Simulation summary

1. marcasite-type OsP2 [Pnnm]: r²SCAN lattice vibrational free energy at 50 K 56 meV/atom, lattice vibrational free energy at 100 K 55 meV/atom, lattice vibrational free energy at 200 K 46 meV/atom, lattice vibrational free energy at 298 K 29 meV/atom, lattice vibrational free energy at 600 K -61 meV/atom, lattice vibrational free energy at 1000 K -238 meV/atom
2. Pd-Cu compound PdCu2 [C2/m]: r²SCAN intensity reflection coefficient at 450 nm 55 %, intensity reflection coefficient at 550 nm 61 %, intensity reflection coefficient at 633 nm 65 %, intensity reflection coefficient at 650 nm 66 %
3. K2LiGa3F12 [R-3m]: HSE06 theoretical minimum direct band gap 7.90 eV, theoretical band gap in the presence of spin-orbit coupling 7.77 eV
4. BaMg2In2 [I4/mmm]: r²SCAN plasma energy ħω_p 4.62 eV, √⟨v_F²⟩ 7.53 ×10⁵ m/s, λ × ρ0 17.9 ×10⁻¹⁶ Ω m², plasma frequency along the direction where it is lowest 4.25 eV, plasma frequency along the direction where it is highest 5.26 eV, best-axis ρλ 15.0 ×10⁻¹⁶ Ω m²
5. Rb2AuSbS4 [Pbcm]: r²SCAN+rVV10 crystal density 4.27 g cm⁻³
6. BaCu2Ge2O7(001) surface [Pnma], outermost layer 2 O, subsurface 2 Cu: r²SCAN outward displacement of the outermost O atoms relative to the slab centre 0.08 Å
7. C12H12Cl2N2O4S [P-1]: r²SCAN+rVV10 shifted to the HSE06 gap long-wavelength limit of the optical refractive index n∞ 1.79, ion-clamped dielectric constant 3.22, RI at 589 nm 1.84, long-wavelength birefringence 0.290, optical birefringence at 589 nm 0.334, Abbe no. 23
8. Tl2PtBr5F [I4mm]: PBEsol C33 22.92 GPa, C44 10.76 GPa, νH 0.303, speed of sound (longitudinal, polycrystalline) 2.068 km/s, transverse elastic wave velocity in the polycrystal 1.099 km/s, elastic-constant Debye temperature TD 120.7 K